1. Li<sub>2</sub>TeI<sub>6</sub> [#162]: HSE06 calculated lowest direct bandgap 2.33 eV
2. LaAc<sub>3</sub>Fe<sub>4</sub>O<sub>12</sub> [#6]: r2SCAN linear response, mean field linear-response MFA antiferromagnetic transition temperature T_N 944 K
3. Rb<sub>2</sub>LuCl<sub>5</sub> [#12]: PBE calculated density 3.09 g/cm³, formation energy with respect to competing phases 7 meV per atom, atomization energy per atom 3.79 eV per atom
4. Na<sub>4</sub>FeO<sub>3</sub> [#9]: r²SCAN calculated density 2.78 g/cm³, formation energy with respect to competing phases -1 meV per atom, atomization energy per atom 3.67 eV per atom [expt.: density 2.75 g/cm³ (single crystal)]
5. Hg<sub>2</sub>SnF<sub>6</sub> [#12]: r2SCAN+rVV10 net spin moment 0.00 μB/atom
6. ScIn8 [I4/mmm]: r²SCAN calculated density 7.17 g/cm³, formation energy with respect to competing phases 90 meV per atom, atomization energy per atom 2.67 eV per atom, N(E<sub>F</sub>) 0.53 per eV per atom
7. Cs<sub>2</sub>PdSe<sub>4</sub> [#12]: r2SCAN+rVV10 calculated density 4.97 g/cm³, atomization energy per atom 3.26 eV per atom
8. GeSi<sub>2</sub> [#156], neutral Ge vacancy defect (next to 4 Si), 36-atom simulation cell: GFN1-xTB (tight binding) calculated electronic gap between occupied and empty levels 0.000 eV
9. Al3SeS2Cl3 [Pmn21]: r2SCAN+rVV10 volume 24.2 Å^3/atom
10. Th<sub>3</sub>Ir<sub>2</sub>AgGa<sub>3</sub> [#189]: r²SCAN compression modulus 122 GPa
11. BaRu<sub>2</sub>Sb<sub>2</sub> [#139]: r²SCAN ΔE<sub>f</sub> -0.53 eV per atom
12. IrTeBr [#186], compare: mixture: LDA against the same mixture LDA energy relative to the mixture of competing phases 76 meV per atom